First-principles data

Formula  Space group  Theory  Result
orthorhombic Sr2ScRhO5  Cmc2_1  r2SCAN + spin-orbit coupling  spin-splitting energy ΔE (VB) 9 meV; conduction-electron spin splitting 2 meV
rhombohedral Mo2V2C3  R3m  PET-OMAD-S (machine-learned potential)  incompressibility 275 GPa